Simulation summary

When ordered Cs₁.₅Na₀.₅Se (Ibam) is calculated with r²SCAN+rVV10, the mean electron mass is 0.33 m_e.
When Sc₆SbAs₂Se₃ (C2/m) is calculated with DFT-r2SCAN, the density of states within about 0.4 eV of the Fermi level is 0.439 states/eV per atom.